Simulation summary

PdIrCo6 (Pmm2) / r2SCAN (remark: doubtful: it includes the strain energy of another functional's geometry) / enthalpy of mixing ΔH_mix from the P-6m2 end members IrCo3 and PdCo3 24.11 meV per atom